rhombohedral Zn2GaGe [R3m] by rev-vdW-DF2 -> cell volume V (hexagonal axes) 222.2 Å³, number of atoms in the cell 12, volume per atom 18.52 Å³
trigonal Ga5InSb6 [P3m1] by DFT-r2SCAN -> volume of the conventional unit cell (12 atoms) 358.5 Å³, volume per atom 29.88 Å³
trigonal AlFe8Zr3 [P3m1] by DFT-r2SCAN -> unit cell volume (12 atoms) 172.3 Å³, volume per atom 14.36 Å³
orthorhombic NbWSiN [Pmm2] by DFT-r2SCAN -> cell volume (4 atoms) 52.89 Å³
orthorhombic Ga4AsSb3 [Amm2] by SevenNet-0+D3(BJ) (machine-learned potential) -> unit cell volume 434.9 Å³, number of formula units Z 2
rhombohedral V3ZrC4 [R-3m] by PET-MAD-S 1.6 (machine-learned potential) -> unit cell volume (hexagonal axes, Z = 3) 239.0 Å³
tetragonal In5CoYb [P4/mmm] by MACE-MPA-0 (machine-learned potential) -> volume of the unit cell 160.8 Å³, number of formula units Z 1
rhombohedral VCl3 (vanadium trichloride) [R-3c] by DFT-r2SCAN -> unit cell volume (hexagonal axes, Z = 6) 510.7 Å³, volume per atom 21.28 Å³
monoclinic TiU2Rb3S6 [C2/m] by r2SCAN+rVV10 -> unit-cell volume 626.2 Å³, number of atoms in the cell 24
triclinic PdDy2GeO6 [P-1] by DFT-r2SCAN -> volume of the unit cell (Z = 2) 265.6 Å³, volume per atom 13.28 Å³
ZrS [P4/nmm] by DFT-PBEsol -> cell volume V 69.14 Å³, number of formula units Z 2
Ba2Ce2Th3O11 [R-3m] by r2SCAN+U -> unit cell volume (hexagonal axes, Z = 3) 888.3 Å³
ordered Hf0.5Zr0.5O2 [P21] by PET-MAD-S 1.6+D3(BJ) (machine-learned potential) -> cell volume 139.1 Å³, number of atoms in the cell 12
tetragonal NbP (niobium monophosphide) [I41md] by DFT-PBE -> volume of the unit cell 129.1 Å³, number of atoms in the cell 8, volume per atom 16.14 Å³
rhombohedral Fe3CrO8H4 [R3m] by r2SCAN+rVV10 -> volume of the conventional unit cell (hexagonal axes) 436.3 Å³, number of atoms in the cell 48, volume per atom 9.090 Å³
monoclinic NbTlOBr4 [C2] by r2SCAN+rVV10 -> unit cell volume (14 atoms) 378.4 Å³, volume per atom 27.03 Å³